DFT results

Task: estimate the r²SCAN+rVV10 result for Rb2GeP2 (Ibam).
Answer: cell volume V 608.2 Å³, number of formula units Z 4 and volume per atom 30.41 Å³